crystal; symmetry; theory; conventional cell volume (Z = 1) [Å³]
tetragonal AgPdMg2; P4/mmm; OFR2; 65.95